First-principles data

With SevenNet-0 (machine-learned potential), we obtain for anti-K2NiF4-type Sr4Sb2O a cell volume V of 432.0 Å³ and a number of formula units Z of 2.
With PET-OMat-S (machine-learned potential), we obtain for tetragonal Co-Fe-Al compound Co2FeAl (P4/mmm) a conventional cell volume (4 atoms) of 46.20 Å³.
Calculations on orthorhombic Cl1 F1 H1 Rb1 (Pmc21) with DFT-r2SCAN yield a unit cell volume (Z = 2) of 170.6 Å³.
With vdW-DF-C09, we obtain for Cd2HgSe2S (Cm) a cell volume V of 647.5 Å³, a number of atoms in the cell of 24 and a volume per atom of 26.98 Å³.
With PBE+U, we obtain for cubic cesium iron oxide Cs2Fe2O3 (I213) a unit cell volume (28 atoms) of 701.4 Å³ and a volume per atom of 25.05 Å³.
Calculations on ZrSiS (P4/nmm) with DFT-PBE yield a conventional cell volume (Z = 2) of 102.8 Å³.
With r2SCAN+rVV10, we obtain for trigonal Sr-Hf-Zn compound Sr2Hf3Zn7 (P-3m1) a unit cell volume (Z = 2) of 534.7 Å³ and a volume per atom of 22.28 Å³.
Calculations on rhombohedral Sb3 Sc1 Se2 Te4 (R3m) with rVV10 yield a volume of the conventional unit cell (hexagonal axes, 30 atoms) of 935.3 Å³.
With DFT-r2SCAN, we obtain for Ti2Sn2N (R-3m) a cell volume (hexagonal axes, 15 atoms) of 248.4 Å³.
With DFT-r2SCAN, we obtain for orthorhombic scandium gallium telluride Sc2GaTe (Cmcm) a unit-cell volume of 361.6 Å³ and a number of formula units Z of 4.
With DFT-r2SCAN, we obtain for orthorhombic copper oxide Cu7O3 (Pmmm) a volume of the unit cell of 882.4 Å³, a number of atoms in the cell of 80 and a volume per atom of 11.03 Å³.
Calculations on orthorhombic As4 Rb4 Si1 Ti1 (I222) with r2SCAN+rVV10 yield a unit cell volume (Z = 2) of 640.6 Å³.
Calculations on PtSi (Pmmn) with DFT-PBEsol yield a unit cell volume of 57.30 Å³ and a number of formula units Z of 2.
With DFT-r2SCAN, we obtain for rhombohedral sodium gadolinium selenide NaGdSe2 (R-3m) a conventional cell volume (hexagonal axes) of 313.6 Å³ and a number of atoms in the cell of 12.
With DFT-r2SCAN, we obtain for monoclinic cesium scandium telluride CsSc3Te5 (C2/m) a unit cell volume of 1213 Å³, a number of atoms in the cell of 36 and a volume per atom of 33.69 Å³.
Calculations on ZrIrPb (P-62m) with r2SCAN+SOC yield a volume of the conventional unit cell of 180.3 Å³, a number of formula units Z of 3 and a volume per atom of 20.03 Å³.